Calculated properties

Ag2Zn2Ga7 in C2/c; r²SCAN; electric field gradient V_zz at Ag: 6.04 ×10²¹ V/m²; electric field gradient asymmetry η at the silver nucleus: 0.72; electric field gradient V_zz at Zn: 3.11 ×10²¹ V/m²; electric field gradient asymmetry η at the zinc nucleus: 0.78; Zn quadrupolar coupling constant C_Q (absolute value): 9.16 MHz; highest NQR transition frequency for Zn: 2.51 MHz
NaSrInBr6 in P-31c; r²SCAN+rVV10; electric field gradient V_zz at Br: 24.6 ×10²¹ V/m²; electric field gradient asymmetry η at the bromine nucleus: 0.53; Br quadrupolar coupling constant C_Q (absolute value): 183 MHz; highest NQR transition frequency for Br: 95.8 MHz
Cu2PtSn in Pmmn; r²SCAN; electric field gradient V_zz at Cu: 2.11 ×10²¹ V/m²; electric field gradient asymmetry η at the copper nucleus: 0.95; Cu quadrupolar coupling constant C_Q (absolute value): 11.2 MHz; highest NQR transition frequency for Cu: 6.40 MHz; electric field gradient V_zz at Sn: 5.12 ×10²¹ V/m²; electric field gradient asymmetry η at the tin nucleus: 0.52
Na2BaPbSb2 in Pmc21; r²SCAN+rVV10; electric field gradient V_zz at Ba: 6.40 ×10²¹ V/m²; electric field gradient asymmetry η at the barium nucleus: 0.50; Ba quadrupolar coupling constant C_Q (absolute value): 36.5 MHz; highest NQR transition frequency for Ba: 19.0 MHz; electric field gradient V_zz at Pb: 8.45 ×10²¹ V/m²; electric field gradient asymmetry η at the lead nucleus: 0.61
hexagonal GdInO3; r²SCAN; electric field gradient V_zz at In: -13.6 ×10²¹ V/m²; electric field gradient asymmetry η at the indium nucleus: 0.04; In quadrupolar coupling constant C_Q (absolute value): 254 MHz; highest NQR transition frequency for In: 42.3 MHz
Na3Cu(CO3)(PO4) in P21/m; r²SCAN+U; electric field gradient V_zz at Cu: -18.6 ×10²¹ V/m²; electric field gradient asymmetry η at the copper nucleus: 0.47; Cu quadrupolar coupling constant C_Q (absolute value): 98.8 MHz; highest NQR transition frequency for Cu: 51.2 MHz; electric field gradient V_zz at C: 3.01 ×10²¹ V/m²; electric field gradient asymmetry η at the carbon nucleus: 0.20
Sr2Sn3Bi3 in P-62m; r²SCAN+rVV10; electric field gradient V_zz at Sr: 0.21 ×10²¹ V/m²; electric field gradient asymmetry η at the strontium nucleus: 0.00; Sr quadrupolar coupling constant C_Q (absolute value): 1.52 MHz; highest NQR transition frequency for Sr: 0.254 MHz; electric field gradient V_zz at Sn: -10.3 ×10²¹ V/m²; electric field gradient asymmetry η at the tin nucleus: 0.34
PaH2Te in Pmmn; r²SCAN; electric field gradient V_zz at H: -0.49 ×10²¹ V/m²; electric field gradient asymmetry η at the hydrogen nucleus: 0.19; H quadrupolar coupling constant C_Q (absolute value): 0.034 MHz; highest NQR transition frequency for H: 0.027 MHz; electric field gradient V_zz at Te: 7.81 ×10²¹ V/m²; electric field gradient asymmetry η at the tellurium nucleus: 0.22
RhInGa in P-62m; r²SCAN; electric field gradient V_zz at In: 3.81 ×10²¹ V/m²; electric field gradient asymmetry η at the indium nucleus: 0.95; In quadrupolar coupling constant C_Q (absolute value): 71.1 MHz; highest NQR transition frequency for In: 10.9 MHz; electric field gradient V_zz at Ga: -5.09 ×10²¹ V/m²; electric field gradient asymmetry η at the gallium nucleus: 0.09
Sr3CaMn2Ti2O12 in Cmm2; r²SCAN+U; electric field gradient V_zz at Ca: -0.24 ×10²¹ V/m²; electric field gradient asymmetry η at the calcium nucleus: 0.00; Ca quadrupolar coupling constant C_Q (absolute value): 0.233 MHz; highest NQR transition frequency for Ca: 0.050 MHz
Nb3Fe in Pm-3n; r²SCAN; electric field gradient V_zz at Nb: 14.7 ×10²¹ V/m²; electric field gradient asymmetry η at the niobium nucleus: 0.07; Nb quadrupolar coupling constant C_Q (absolute value): 114 MHz; highest NQR transition frequency for Nb: 19.0 MHz; electric field gradient V_zz at Fe: 0.00 ×10²¹ V/m²
Sc5Mg4Rh in P4/mmm; r²SCAN; electric field gradient V_zz at Rh: -2.60 ×10²¹ V/m²; electric field gradient asymmetry η at the rhodium nucleus: 0.00